AMSET without the carriers' screening of phonons (r²SCAN's bands fitted to HSE06's, with spin-orbit coupling) gives CaPb3Te4 [Cmmm, orthorhombic] a share of polar phonons in the pure crystal's scattering of holes at 600 K of 98 %, a ratio of the best axis's peak power factor with holes at 600 K by AMSET to the worst axis's at that doping of 2.2, a peak power factor with holes at 600 K by AMSET along the best axis of 12.5 μW/(cm K²), a conductivity with 10¹⁹ holes per cm³ at 600 K by AMSET of 75 S/cm and a mobility with 10¹⁹ holes per cm³ at 600 K by AMSET of 47 cm²/(V s).
AMSET without the carriers' screening of phonons (r²SCAN's bands fitted to HSE06's, with spin-orbit coupling) predicts that Zr2N2Se [P63/mmc, hexagonal] has a share of polar phonons in the pure crystal's scattering of holes at 600 K of 97 %, a ratio of the best axis's peak power factor with holes at 600 K by AMSET to the worst axis's at that doping of 13.3, a peak power factor with holes at 600 K by AMSET along the best axis of 12.2 μW/(cm K²), a conductivity with 10¹⁹ holes per cm³ at 600 K by AMSET of 40 S/cm and a mobility with 10¹⁹ holes per cm³ at 600 K by AMSET of 25 cm²/(V s).